According to r2SCAN+rVV10, Nb2Se3Cl4 in P1 has a volume of the unit cell of 226.4 Å³ and a number of formula units Z of 1.

At the r2SCAN level, BeCdSn₂As₄ in I4̄ shows a volume of the unit cell (16 atoms) of 401.9 Å³.

At the r2SCAN+rVV10 level, Ba₄Ir in Cmmm shows a volume of the unit cell of 513.4 Å³ and a number of formula units Z of 2.

According to PBE+D4, Cd₃ZnSe₂Te₂ in Cmm2 has a volume of the unit cell (16 atoms) of 482.7 Å³.

At the r2SCAN level, Ti₃MoSi₂ in Cmmm shows a volume of the unit cell (12 atoms) of 178.8 Å³.

According to PBEsol, BaMg2Bi2 in I4/mmm has a volume of the unit cell (10 atoms) of 314.8 Å³.

According to r2SCAN, RbCo2F7 in P4/mbm has a volume of the unit cell of 285.4 Å³, a number of formula units Z of 2 and a volume per atom of 14.27 Å³.

According to r2SCAN+rVV10, LaAlCN₂O₂ in P3m1 has a volume of the unit cell of 91.36 Å³ and a number of atoms in the cell of 7.

According to r2SCAN, Y₆C₂N in C2/m has a volume of the unit cell (Z = 2) of 402.7 Å³.

At the r2SCAN+rVV10 level, C₅H₄N₂Se₂ in P2₁/m shows a volume of the unit cell of 304.2 Å³ and a number of atoms in the cell of 26.

At the HSE06 level, chalcopyrite zinc germanium nitride shows a volume of the unit cell of 181.5 Å³, a number of atoms in the cell of 16 and a volume per atom of 11.34 Å³.

According to PBEsol, Al2Ti2O7 in C2/m has a volume of the unit cell of 250.7 Å³ and a number of formula units Z of 2.

According to rVV10, W3NbS6Te2 in Imm2 has a volume of the unit cell of 503.9 Å³ and a number of formula units Z of 2.

At the PBE level, TaNbP2 in Imm2 shows a volume of the unit cell (8 atoms) of 127.6 Å³.

According to MACE-MPA-0 (machine-learned potential), Ba3PbO5 in P-43m has a volume of the unit cell (Z = 1) of 198.0 Å³.

At the PBEsol level, Rb₄BeAs₂ in R3̄m shows a volume of the unit cell (hexagonal axes, Z = 3) of 783.1 Å³.

At the HSE06 level, Ba₅(BO₃)₃(CN) in C222₁ shows a volume of the unit cell (Z = 4) of 1240 Å³.

According to PBEsol, CsCuF₆ in R3̄ has a volume of the unit cell (hexagonal axes, 24 atoms) of 391.0 Å³.

At the optPBE-vdW level, TeS in P1 shows a volume of the unit cell (6 atoms) of 179.7 Å³ and a volume per atom of 29.94 Å³.

At the r2SCAN level, B3O4F in Cmc21 shows a volume of the unit cell of 255.0 Å³ and a number of atoms in the cell of 32.

At the r2SCAN level, Ga₂B₄N₃P₃ in C222 shows a volume of the unit cell of 251.5 Å³ and a number of formula units Z of 2.

According to PBEsol, Al₂PAs in R3m has a volume of the unit cell (hexagonal axes) of 259.5 Å³ and a number of atoms in the cell of 12.

According to r2SCAN, Sc₂GeSe in P6₃/mmc has a volume of the unit cell (Z = 2) of 168.7 Å³.

According to r2SCAN, SrMnRhAs₂ in I4̄m2 has a volume of the unit cell of 201.9 Å³, a number of formula units Z of 2 and a volume per atom of 20.19 Å³.